Computed values

We ran DFT-HSE06 on KGaW2O8 [P-3m1] and found that its calculated smallest direct gap is 6.29 eV, its calculated E_g (with SOC) is 6.27 eV and its calculated smallest same-k valence-to-conduction gap with SOC is 6.27 eV.
When Ca2Pt4ZnSb3 [P-4m2, No. 115] is calculated with DFT-r2SCAN, the ρλ figure of merit along the worst transport axis is 21.7 ×10⁻¹⁶ Ω m².
When ScRuIr2B [P4/mmm, No. 123] is calculated with DFT-r2SCAN, the calculated E_g (with SOC) is 0.00 eV.
When PtSi(011) covered by YPt2(100) is calculated with r2SCAN+rVV10, the work of separation is 3.23 J/m2, the minimum interfacial distance is 2.33 Å and the contact potential difference is -1.15 eV.
When AlBN2 [P-4m2, No. 115] (at 4 GPa) is calculated with DFT-r2SCAN, the unit-cell edge length a is 2.783 Å, the c-axis length is 8.167 Å, the D_calc is 3.454 g/cm³, the average nearest-neighbor distance ⟨d_NN⟩ is 1.705 Å, the smallest first-neighbour distance of aluminum is 1.821 Å and the longest Al bond length in the first coordination shell is 1.828 Å.
When Zn2SnGeN4 [I-4, No. 82] is calculated with PBEsol0+SOC, the calculated band gap is 2.6 eV.
When MoPd4 [R-3m] (-1.5% biaxial strain in the (0001) plane) is calculated with DFT-r2SCAN, the D(E) averaged from about 0.2 eV below to about 0.2 eV above E_F is 1.223 states/eV per atom, the E_strained − E_unstrained is 8.998 meV per atom and the mean biaxial stress (tension positive) is -6.751 GPa.
We ran r2SCAN+SOC on W3Ru [Immm, No. 71] and found that its formation enthalpy is 0.2 eV per atom.